Simulation summary

Q: What does r²SCAN+SOC give for ordered Hg<sub>0.5</sub>Cd<sub>0.5</sub>S (R3m) (remark: The undoped crystal's own electrons and holes change the coefficient by 10 μV/K or more up to 10¹⁸ per cm³ at 600 K and up to 10¹⁹ at 900 K, and the second set's often at heavier doping and lower temperature too. Those values, of which some even have their sign reversed, hang on the gap, and on giving electrons and holes the same relaxation time. r2SCAN usually makes a gap too narrow. HSE06 gives these bands a gap of 1.11 eV)?
A: The undoped a-axis Seebeck coefficient at room temperature is -650 μV/K, the undoped a-axis Seebeck coefficient at 600 K is -304 μV/K, the undoped a-axis Seebeck coefficient at 900 K is -190 μV/K, the intrinsic Seebeck coefficient along the c axis at room temperature is -752 μV/K, the intrinsic Seebeck coefficient along the c axis at 600 K is -346 μV/K and the intrinsic Seebeck coefficient along the c axis at 900 K is -219 μV/K.

Q: What does HSE06+SOC give for Ga<sub>3</sub>Cs (I-4m2)?
A: The intrinsic Seebeck coefficient at room temperature is 144 μV/K, the intrinsic Seebeck coefficient at 600 K is 93 μV/K and the intrinsic Seebeck coefficient at 900 K is 53 μV/K.

Q: What does r²SCAN+SOC give for ScSeS (P-1)?
A: The intrinsic Seebeck coefficient at 900 K is 38 μV/K.

Q: What does HSE06+SOC give for Sc<sub>2</sub>Se<sub>3</sub> (C2/m)?
A: The Seebeck coefficient α (undoped, direction of maximum σ, T = 600 K) is -188 μV/K, the Seebeck coefficient α (undoped, direction of maximum σ, T = 900 K) is -147 μV/K, the intrinsic Seebeck coefficient along the second most conductive axis at 600 K is -122 μV/K, the intrinsic Seebeck coefficient along the second most conductive axis at 900 K is -71 μV/K and the 900 K undoped thermopower along the axis of third-highest σ is -20 μV/K.